Simulation summary

[PET-OMat-S (machine-learned potential)] monoclinic Fe₈Co₂Si (space group C2/m): cell volume V = 249.4 Å³, number of atoms in the cell = 22
[r2SCAN meta-GGA] Cs2NaLuF6 (space group Fm-3m): volume of the conventional unit cell (Z = 4) = 720.8 Å³
[DFT (PBEsol)] rhombohedral MgCrO₃ (space group R-3): volume of the unit cell (hexagonal axes) = 291.1 Å³, number of formula units Z = 6
[r2SCAN meta-GGA] tetragonal Sr₅Si₃ (space group I4/mcm): unit cell volume = 1034 Å³, number of atoms in the cell = 32
[r2SCAN meta-GGA] monoclinic Ba₂AuAl (space group P2₁/m): volume of the conventional unit cell = 285.0 Å³, number of atoms in the cell = 8
[r2SCAN meta-GGA] monoclinic Ni₃RuPt₂ (space group C2/m): unit cell volume = 156.2 Å³, number of atoms in the cell = 12
[MACE-MPA-0 (machine-learned potential)] zincblende SnGe: unit cell volume (8 atoms) = 227.8 Å³
[r2SCAN meta-GGA] Hg3Zn2Se5 (space group R3m): unit cell volume (hexagonal axes) = 803.5 Å³, number of atoms in the cell = 30, volume per atom = 26.78 Å³
[r2SCAN meta-GGA] trigonal LiMnOs₃ (space group P-3m1): conventional cell volume = 291.4 Å³, number of formula units Z = 4, volume per atom = 14.57 Å³
[r2SCAN meta-GGA] tetragonal Nd₇Co₆Al₇ (space group P4/mbm): cell volume V = 800.8 Å³, number of formula units Z = 2
[r2SCAN+rVV10] HfCoSi3 (space group Cmmm): volume of the conventional unit cell (Z = 4) = 290.2 Å³, volume per atom = 14.51 Å³
[PBE+U] monoclinic Na₇Cr₅O₁₂ (space group C2/m): cell volume V = 523.2 Å³, number of formula units Z = 2